Simulation summary

Ir2Co5 [C2/m] was studied in MACE-MPA-0 (machine-learned potential), where its volume of the unit cell (Z = 2) equals 169.7 Å³. HfTi₂Ge₃F₁₈ [P1̄] was studied in r2SCAN, where its conventional cell volume equals 849.1 Å³ and its number of atoms in the cell equals 48. Within Stillinger-Weber (force field), CdZn₂STe₂ [I4̄m2] is found to have a unit-cell volume of 323.3 Å³ and a number of formula units Z of 2. Cd₇Se₃Te₄ [R3m] was studied in HSE06, where its conventional cell volume (hexagonal axes) equals 1366 Å³ and its number of formula units Z equals 3. CuAu-I-type MnPd was studied in r2SCAN, where its unit cell volume equals 29.75 Å³ and its number of atoms in the cell equals 2. TeO2 [Fdd2] was studied in r2SCAN+rVV10, where its unit-cell volume (24 atoms) equals 367.8 Å³. YScAg [I4mm] was studied in r2SCAN, where its unit cell volume (Z = 2) equals 145.5 Å³. Within PET-OMat (a learned potential that was trained on PBE), at its own relaxed structure and not DFT's, Fe2P-type Pt₂Ge is found to have a unit cell volume of 143.1 Å³, a number of formula units Z of 3 and a volume per atom of 15.90 Å³. Within r2SCAN+rVV10, LiAgBaF₆ [I4̄] is found to have a cell volume of 264.8 Å³ and a number of atoms in the cell of 18. Zr₂GeTe [R3m] was studied in r2SCAN, where its unit cell volume (hexagonal axes, 12 atoms) equals 272.0 Å³. Within PBEsol, TiV₂SiC₄ [P3m1] is found to have a cell volume V of 90.83 Å³ and a number of atoms in the cell of 8. LiZnF₃ [Pnma] was studied in PBE, where its volume of the conventional unit cell (20 atoms) equals 215.5 Å³ and its volume per atom equals 10.77 Å³. Within SevenNet-0+D3(BJ) (machine-learned potential), Sr₂NiSO₆ [I4/m] (remark: doubtful) is found to have a conventional cell volume of 217.2 Å³ and a number of atoms in the cell of 20. HfAl [P4/mmm] was studied in MACE-MPA-0 (machine-learned potential), where its volume of the unit cell equals 37.29 Å³, its number of atoms in the cell equals 2 and its volume per atom equals 18.65 Å³. Na₂Ca₃V₂F₁₂ [Cm] was studied in r2SCAN+U, where its volume of the unit cell equals 522.5 Å³ and its number of atoms in the cell equals 38. Within r2SCAN, Y₂AuAl₆Ge₄ [R3̄m] is found to have a unit cell volume (hexagonal axes, Z = 3) of 784.7 Å³ and a volume per atom of 20.12 Å³. BeCu₂PbTe₄ [I4̄] was studied in PBEsol, where its unit cell volume (16 atoms) equals 433.8 Å³. FrCdICl2 [P4/mmm] was studied in LDA+SOC, where its unit cell volume equals 155.9 Å³ and its number of formula units Z equals 1. Within SevenNet-0 (machine-learned potential), Ti2Ta3Nb3 [Immm] is found to have a volume of the conventional unit cell of 286.9 Å³ and a number of formula units Z of 2. Within SevenNet-0 (machine-learned potential), Cu₆Zn [R3̄] is found to have a unit cell volume (hexagonal axes) of 253.7 Å³, a number of formula units Z of 3 and a volume per atom of 12.08 Å³. Within PBE+D3(BJ), AuInCl4 [C2/m] is found to have a conventional cell volume of 308.3 Å³ and a number of atoms in the cell of 12. Ru₂Ir₂B₃ [R3m] was studied in r2SCAN, where its unit cell volume (hexagonal axes) equals 228.1 Å³ and its number of atoms in the cell equals 21. Within PBEsol, GaAlS₃ [R3c] is found to have a unit cell volume (hexagonal axes) of 524.6 Å³ and a number of formula units Z of 6. NaCl-type CeTe was studied in PBEsol, where its unit cell volume equals 242.1 Å³, its number of atoms in the cell equals 8 and its volume per atom equals 30.26 Å³.